{"formula": "IrPd2Al8 intermetallic", "sg": "C2/m", "xc": "r²SCAN", "energy above the convex hull [meV/atom]": 69, "atomization energy per atom [eV atom⁻¹]": 4.58, "density of states at the Fermi energy [per eV per atom]": 0.23, "γ_bare [mJ/(mol K²)]": 5.9, "crystal density [g/cm3]": 5.93, "energy of formation including the spin-orbit interaction [eV atom⁻¹]": -0.567}
{"formula": "Cu2CrCl6", "sg": "P-1", "xc": "r2SCAN+U+rVV10", "energy above the convex hull [meV/atom]": 23, "density of states at the Fermi energy [per eV per atom]": 0.55, "γ_bare [mJ/(mol K²)]": 11.70, "crystal density [g/cm3]": 3.52}
{"formula": "Sr2Au5Al", "sg": "I4mm", "xc": "r²SCAN", "energy above the convex hull [meV/atom]": 83, "atomization energy per atom [eV atom⁻¹]": 3.68, "density of states at the Fermi energy [per eV per atom]": 0.43, "γ_bare [mJ/(mol K²)]": 8.16, "crystal density [g/cm3]": 9.88, "energy of formation including the spin-orbit interaction [eV atom⁻¹]": -0.634}
{"formula": "CaGaAl intermetallic", "sg": "Pnma", "xc": "r²SCAN", "energy above the convex hull [meV/atom]": 0.0, "atomization energy per atom [eV atom⁻¹]": 3.32, "density of states at the Fermi energy [per eV per atom]": 0.24, "γ_bare [mJ/(mol K²)]": 1.71, "crystal density [g/cm3]": 3.53}